{"compound": "nickel (Ni)", "space_group": "Fm3̄m, #225", "method": "DFT (PBEsol)", "conventional cell volume [Å³]": 41.60, "number of atoms in the cell": 4}
{"compound": "C₄₂H₂₂O₂N₆S₈", "space_group": "P1̄, #2", "method": "rev-vdW-DF2", "conventional cell volume [Å³]": 878.4, "number of atoms in the cell": 80}
{"compound": "InBi", "space_group": "I4/m", "method": "DFT (PBEsol)", "conventional cell volume (16 atoms) [Å³]": 471.1}
{"compound": "CrTa4NbC6", "space_group": "P2/m", "method": "PET-OMat-S (machine-learned potential)", "conventional cell volume [Å³]": 131.5, "number of formula units Z": 1}
{"compound": "Pb₂Ni₂O₇", "space_group": "Fd3̄m, #227", "method": "DFT (r2SCAN)", "conventional cell volume (Z = 8) [Å³]": 964.5}
{"compound": "HfAu₂", "space_group": "I4/mmm, #139", "method": "OFR2", "conventional cell volume (Z = 2) [Å³]": 107.9}
{"compound": "Mn3Al2Si3O12", "space_group": "Ia-3d", "method": "DFT (LDA)", "conventional cell volume [Å³]": 1512, "number of atoms in the cell": 160, "volume per atom [Å³]": 9.450}
{"compound": "NiZnC₆N₆", "space_group": "Fm3̄m, #225", "method": "DFT (r2SCAN)", "conventional cell volume [Å³]": 1088, "number of formula units Z": 4}
{"compound": "Cr3S4-type FeTi₂S₄", "space_group": "C2/m, #12", "method": "DFT (r2SCAN)", "conventional cell volume (Z = 2) [Å³]": 236.9, "volume per atom [Å³]": 16.92}
{"compound": "Fe₇C₃", "space_group": "Pnma, #62", "method": "r2SCAN+rVV10", "conventional cell volume [Å³]": 361.6, "number of atoms in the cell": 40, "volume per atom [Å³]": 9.040}
{"compound": "TiMnFeAl", "space_group": "F4̄3m, #216", "method": "MACE-MPA-0 (machine-learned potential)", "conventional cell volume (Z = 4) [Å³]": 203.2}
{"compound": "NiPtAg2Ru4", "space_group": "P4/mmm", "method": "DFT (PBEsol)", "conventional cell volume [Å³]": 226.7, "number of atoms in the cell": 16}
{"compound": "Ga₂Al₃P₅", "space_group": "R3m, #160", "method": "PET-OMAD-S (machine-learned potential)", "conventional cell volume (hexagonal axes) [Å³]": 609.8, "number of formula units Z": 3, "volume per atom [Å³]": 20.32}
{"compound": "ordered Sc₀.₆₂₅Al₀.₃₇₅N", "space_group": "Immm, #71", "method": "hybrid DFT (HSE06)", "conventional cell volume (32 atoms) [Å³]": 328.9}
{"compound": "Rb₂Pt₃Se₄", "space_group": "Fmmm, #69", "method": "r2SCAN+rVV10", "conventional cell volume (36 atoms) [Å³]": 960.5, "volume per atom [Å³]": 26.68}
{"compound": "CaPdO₂", "space_group": "P4/mmm, #123", "method": "DFT (LDA)", "conventional cell volume [Å³]": 48.27, "number of formula units Z": 1, "volume per atom [Å³]": 12.07}
{"compound": "cadmium iodate (Cd(IO₃)₂)", "space_group": "C2/c, #15", "method": "DFT (r2SCAN)", "conventional cell volume [Å³]": 544.0, "number of atoms in the cell": 36}
{"compound": "Ba₆S₅", "space_group": "C2/m, #12", "method": "PET-MAD-S 1.6+D3(BJ) (machine-learned potential)", "conventional cell volume [Å³]": 771.0, "number of atoms in the cell": 22}
{"compound": "Na₃AlP₂", "space_group": "Ibam, #72", "method": "DFT (r2SCAN)", "conventional cell volume (24 atoms) [Å³]": 535.4}
{"compound": "ordered Mg₀.₂₅Zn₀.₇₅O", "space_group": "Cm, #8", "method": "r2SCANh", "conventional cell volume [Å³]": 187.8, "number of atoms in the cell": 16}
{"compound": "Ga₃N₂P", "space_group": "P6₃mc, #186", "method": "DFT (PBEsol)", "conventional cell volume (12 atoms) [Å³]": 167.8, "volume per atom [Å³]": 13.99}
{"compound": "K₃FeSi₂O₇", "space_group": "P6₃/mmc, #194", "method": "PBE+U", "conventional cell volume [Å³]": 368.7, "number of formula units Z": 2}
{"compound": "Sc₂Pt₈Si₃Bi₂", "space_group": "Cmce, #64", "method": "DFT (r2SCAN)", "conventional cell volume (60 atoms) [Å³]": 1085}
{"compound": "Be3MgS3Se", "space_group": "P3m1", "method": "B3LYP", "conventional cell volume (8 atoms) [Å³]": 139.2}